monoclinic Al2Cu2S2TeSe [No. 8], in the Sc2Cu2S2TeSe lattice by HSE06 → lowest optical phonon frequency at Γ (imaginary shown as negative) -43.31 cm^-1
YUF6 [Fm-3m] by r2SCAN+U → saturation magnetisation μ_0M_s 0.19 T
orthorhombic Ba2Ga3Sn [No. 25] by r²SCAN → shear elastic modulus 33.4 GPa, E 79.2 GPa, Poisson's ratio ν 0.18, density ρ 5.49 g cm⁻³, inverse volume compressibility 41.3 GPa, universal anisotropy factor AU 0.16
infinite-layer CaCuO2, for T = 600 K by r²SCAN → 100 × F_cubic/F_harmonic at classical thermal displacements 25, percentage of the inverse lifetime of heat-carrying phonons due to four-phonon collisions 23, wave-like tunneling share of κL in percent 10
orthorhombic TaV5S2 [No. 71] by r²SCAN → lightness (L*) 79, a* value 0.00, CIELAB b* (+ yellow, − blue) -1, C* value in CIELAB color space 1
CaNi2O(PO4)2 [Pnma] by r2SCAN+U → cell volume per atom 11.3 Å3/atom
Hf2Ti5 [R-3m] by r²SCAN → formation energy with respect to competing phases 59 meV/atom, N(EF) 0.68 per eV per atom
triclinic Cs2In2(Te4O10)(TeO3)2 [No. 2], r2SCAN-optimized structure by r2SCAN0 → calculated minimum direct band gap 5.42 eV
rhombohedral MgTi3Ni4 [No. 166] by r²SCAN → Mg-site Vzz 0.06 ×10²¹ V/m², η of the EFG at Mg 0.00, modulus of the magnesium nuclear quadrupole coupling e²Qq/h 0.302 MHz, highest Mg NQR frequency 0.091 MHz
tetragonal Cs2ZnSiTe4 [No. 121] by LDA → cell volume per atom 34.1 Å3/atom
monoclinic Sr2CaPbTe4 [No. 10], +1% uniaxial deformation along [001] by r²SCAN → strain energy 0.541 meV/atom, uniaxial stress (tension positive) 0.486 GPa
Ba3SnO(111) on BaO2H2(001) by r2SCAN+rVV10 → shortest nearest-neighbor distance across the interface 1.81 Å, interfacial dipole energy 1.32 eV
YTaPt2Sn2 [Pmn21] by r²SCAN → bulk modulus B 133 GPa
tetragonal Pt2CuZn [No. 139] by r²SCAN → calculated electronic band gap 0.00 eV
monoclinic LiTlPu2Te4 [No. 8] by r2SCAN+rVV10 → absolute value of the spin moment μS at the Pu site (SOC included) 4.78 μB, total spin moment M_spin with spin–orbit coupling (SOC) 4.87 μB per formula unit
orthorhombic MgCd2Se3 [No. 44] by r2SCAN+rVV10 → bulk modulus B 53 GPa
tetragonal CaZn4Ga3 [No. 123] by r²SCAN → shortest Ga–Ga bond length 2.43 Å, first-neighbor distance r(Zn–Ga) 2.54 Å, first-neighbor distance r(Ca–Ga) 3.23 Å
orthorhombic Cs2Zn3GeAs4 [No. 21] by r2SCAN+rVV10 → ωp 0.74 eV, root-mean-square Fermi velocity 2.54 ×10⁵ m/s, ρλ 264 ×10⁻¹⁶ Ω m², minimum plasma frequency 0.23 eV, largest principal plasma frequency 0.89 eV, resistivity–mean free path product along the best axis 189 ×10⁻¹⁶ Ω m²
monoclinic C30H32Cl2Cu2N6O2S2 [No. 12] by r2SCAN+rVV10 → mdh* 11 m0, valence band effective density of states Nv at 300 K 9e+20 cm^-3, energy offset between the first and second valence bands 0.04 eV
orthorhombic ZrSn3O8 [No. 47] by r²SCAN → bulk modulus B 208 GPa
MnGa2MoO8 [Cmmm] by HSE06 → largest unsigned sphere-projected magnetic moment among manganese sites 2.61 μB
monoclinic BaZn2(AsO4)2 [No. 14] by r²SCAN → Ba-site Vzz 6.90 ×10²¹ V/m², η of the EFG at Ba 0.92, modulus of the barium nuclear quadrupole coupling e²Qq/h 39.4 MHz, highest Ba NQR frequency 22.3 MHz
monoclinic Cs2TlPu3O12 [No. 12] by r²SCAN → total spin moment M_spin with spin–orbit coupling (SOC) 4.63 μB per formula unit
B2 RhIn, (001)-plane biaxial strain: -3%, cell clamped out of plane by HSE03 → electronic density of states near the Fermi level (within about 0.2 eV) 0.326 states/eV per atom, average Fermi velocity 6.489 10⁵ m/s, strain energy 32.35 meV/atom, ⟨σ∥⟩ (tension positive) -11.62 GPa
monoclinic Ba3InSi [No. 12] by r²SCAN → shear elastic modulus 9.5 GPa, E 24.0 GPa, Poisson's ratio ν 0.26, density ρ 4.48 g cm⁻³, inverse volume compressibility 15.2 GPa, universal anisotropy factor AU 1.0
TiTaCo2 [P4/mmm] by r²SCAN → calculated electronic band gap Eg with SOC included 0.00 eV
Pb4CdSe2Te3 [R3m] by WC → mh* (harmonic average over directions) 0.251 m0
monoclinic Li2NiGaO4 [No. 10] by r2SCAN+U → mh at 19° to [100] 0.68 m0, m*h,b 2.3 m0, hole effective mass mh* at 19° from the (001) normal 2.7 m0
rhombohedral Ba4N2ICl [No. 166] by r2SCAN+rVV10 → average net Bader charge per Ba atom 1.34 e, average net Bader charge per N atom -1.86 e, average net Bader charge per I atom -0.79 e, average net Bader charge per Cl atom -0.85 e
monoclinic EuIn4 [No. 12] by r²SCAN → small-sphere absorption in water over the 400–700 nm range 11 μm²/μm³, small-sphere absorption in water over the 700–1350 nm range 3.8 μm²/μm³
tetragonal Ce2SnH2 [No. 139] by r²SCAN → small-sphere absorption in water over the 400–700 nm range 16 μm²/μm³, small-sphere absorption in water over the 700–1350 nm range 5.2 μm²/μm³
Y3Pt [Pnma], (100) surface, ending in Y over Pt by r²SCAN → workfunction 3.25 eV